At the HSE06 + spin-orbit coupling level, holes in Ba2SrBi2 (Cmc21) shows a maximum power factor divided by relaxation time at 300 K of 4.0 ×10¹⁰ W/(m K² s), a maximum power factor divided by relaxation time at 600 K of 7.7 ×10¹⁰ W/(m K² s) and a maximum power factor divided by relaxation time at 900 K of 11 ×10¹⁰ W/(m K² s).
At the BEEF-vdW level, the (110) surface plane of Hf4MnFe3 (P4/mmm) (t_film = 11.0 Å) shows a net magnetization of 0.32 μB/atom.
At the r2SCAN with HSE06 band edges level, a titanium self-interstitial in layered perovskite lanthanum dititanate (P21) (remark: further charges may be stable) shows a no-phonon line energy for hole trapping by the defect in charge state +3 of 3.59 eV, a structural relaxation energy after a defect of charge +3 captures a hole of 0.75 eV, an average phonon energy for hole capture in charge state +3 of 75 meV and a peak photon energy emitted if hole capture by the +3 charge state is radiative of 2.84 eV.
According to DFT-r2SCAN, Ti4C2ON (R-3m) has an ε2^inter(3 eV) of 8.9 and an ε2^inter(5 eV) of 8.9.
According to DFT-r2SCAN, Cu2AsTeSe2 (Cmc21) has an ωp of 2.23 eV, a root-mean-square Fermi velocity of 2.93 ×10⁵ m/s, a ρλ of 29.9 ×10⁻¹⁶ Ω m², a lowest free-carrier plasma energy of 1.91 eV, an ωp,max of 2.73 eV and a figure of merit ρλ along the optimal transport axis of 21.1 ×10⁻¹⁶ Ω m².
At the PET-OMat-S (machine-learned potential) level, Co7Ag (Fmm2) shows a ΔEf of 0.20 eV/atom.
At the DFT-r2SCAN level, Na3IrO4 (Cmmm) shows an average self-force constant of Na of 78 N/m, an average self-force constant of Ir of 637 N/m and an average self-force constant of O of 203 N/m.
According to r2SCAN shifted to the HSE06 gap, Cs2CdV2O6Cl2 (Cm) has a refractive index n at 7° from [100] (λ = 589 nm) of 1.83, a RI at 589 nm (along b) of 1.90 and a refractive index (589 nm, nearly ⊥ ab plane) of 1.92.
According to DFT-r2SCAN, Sc2Ir3Al (Cmmm) has a 3d-projected local density of states at the Fermi level per eV per scandium atom of 0.033, a 5d-projected local density of states at the Fermi level per eV per iridium atom of 0.11 and a 3p-projected local density of states at the Fermi level per eV per aluminum atom of 0.037.
At the DFT-r2SCAN level, PdSe2 (palladium diselenide) (Pbcn) shows a 4d-projected local density of states at the Fermi level per eV per palladium atom of 0.60 and a 4p-projected local density of states at the Fermi level per eV per selenium atom of 0.50.
According to r2SCAN+rVV10, Na2PbNpCl8 (P2/m) has an E_hull of 65 meV atom⁻¹, an E_coh of 3.67 eV/atom, a mass per unit volume of 3.76 g/cm^3 and an E_form (SOC) of -1.931 eV/atom.
At the rMGGAC level, Mg3BeN2O (P4/mmm) (remark: doubtful) shows a harmonic average of the effective mass of holes over crystal directions of 1.210 m0.
At the DFT-r2SCAN level, Ta5W2 (C2/m) shows a mass per unit volume of 17.39 g/cm^3, an avg. NN distance rNN of 2.762 Å, a unit-cell parameter a of 10.33 Å, a lattice parameter b of 3.256 Å, a length of lattice vector c of 7.313 Å and a lattice parameter β (conventional cell) of 98.80 deg.
At the r2SCAN+U level, BaNdGaO4 (P212121) shows a mass per unit volume of 6.66 g/cm^3.
According to r2SCAN+rVV10, NdH2Br (R-3m) has a ΔEf of -1.25 eV/atom.
At the DFT-r2SCAN level, Ba2LaAg5O6 (C2/m) shows a V/N of 17.0 Å³/atom.
At the DFT-HSE06 level, BaSb2O6 (barium metaantimonate) (Pbam) shows a wavenumber of the lowest-lying optical phonon at the Brillouin zone centre (negative if imaginary) of 67.46 cm⁻¹.
According to r2SCAN+rVV10, AgSe2Br6 (P-1) has a ΔEf of -0.17 eV/atom.
According to DFT-r2SCAN, LaAl3Ge3 (R-3) has a reflectance at a wavelength of 450 nm of 52 %, a reflectance at a wavelength of 550 nm of 45 %, a reflectance at a wavelength of 633 nm of 45 % and a reflectance at a wavelength of 650 nm of 45 %.
According to MACE-MPA-0 (machine-learned potential), ordered SrAuAs0.75P0.25 (Imm2) (biaxially strained by -1.5% in the (001) plane) has a strain energy Es of 2.396 meV atom⁻¹ and an average in-plane normal stress (+ tensile, − compressive) of -0.981 GPa.
According to r2SCAN+rVV10, ordered Nb2.5Ta0.5W2 (P4/mmm) has a D(E) averaged from about 0.2 eV below to about 0.2 eV above EF of 0.809 states/eV per atom.
At the r2SCAN+DMFT at 600 K with a fixed double counting level, Cr8Ru16CuAl7 (Fm-3m) (double counting: fixed, bands: r2scan, kelvin: 600) shows a spectral weight on magnetic ions normalised to the total at the poorer edge of the DMFT energy gap, assigned 0 if there is no gap or a broad band sets it of 0.00 %.
According to r2SCAN+rVV10, C7H5NO4 (P-1) has a zz component of the N electric-field-gradient tensor in its principal axis system of -2.31 ×10²¹ V/m², a ηQ(N) of 0.14, a modulus of the nitrogen nuclear quadrupole coupling e²Qq/h of 1.14 MHz and a frequency of the uppermost N NQR line of 0.897 MHz.
At the optB86b-vdW level, K2WO4 (C2/m) shows a calculated E_gap of 4.65 eV.
According to DFT-PBEsol, Hf2RhCu (P4/mmm) has a wavenumber of the lowest-lying optical phonon at the Brillouin zone centre (negative if imaginary) of 81.12 cm⁻¹.
At the DFT-r2SCAN level, ZrAgGa (P-62m) shows an ωp of 2.02 eV, a root-mean-square Fermi velocity of 3.24 ×10⁵ m/s, a ρλ of 42.4 ×10⁻¹⁶ Ω m², a lowest free-carrier plasma energy of 1.68 eV, an ωp,max of 2.56 eV and a figure of merit ρλ along the optimal transport axis of 29.5 ×10⁻¹⁶ Ω m².
At the DFT-HSE06 level, Ac3Be2CrO8 (P-3m1) shows a calculated smallest direct band-gap energy Eg,dir of 5.32 eV and a bandgap calculated with spin–orbit coupling (SOC) of 5.20 eV.
At the r2SCAN with HSE06 band edges level, a strontium self-interstitial in orthorhombic strontium tin oxide (Pnma) (remark: further charges may be stable) shows a (+/2+) defect level above the top of the valence band of 3.46 eV, a (+/2+) defect level below the bottom of the conduction band of 0.08 eV, a (0/+) defect level above the top of the valence band of 3.51 eV and a (0/+) defect level below the bottom of the conduction band of 0.02 eV.
According to WC, CuMoO4 (copper(II) molybdate) (Cmcm) has a net magnetization of 0.17 μB/atom.
According to r2SCAN + spin-orbit coupling, positive charge carriers (holes) in C16H16CdO10S (C2) (remark: The holes are so heavy that they may hop rather than move in bands, which the calculation assumes) has a maximum power factor divided by relaxation time at 300 K of 3.6 ×10¹⁰ W/(m K² s), a maximum power factor divided by relaxation time at 600 K of 3.1 ×10¹⁰ W/(m K² s) and a maximum power factor divided by relaxation time at 900 K of 2.4 ×10¹⁰ W/(m K² s).
According to DFT-r2SCAN, TiNb10 (C2/m) has a mean atoms-in-molecules (AIM) basin volume for Ti of 12.0 Å³ and a mean atoms-in-molecules (AIM) basin volume for Nb of 18.5 Å³.
According to DFT-r2SCAN, GaCrV3Se8 (R3m) (remark: without LO-TO splitting) has a top zone-centre optical mode of 332 cm⁻¹.